CuMgO2 (Cmme) by GW (G₀W₀@r2SCAN) -> quasiparticle weight at valence top 0.65, quasiparticle weight at conduction bottom 0.60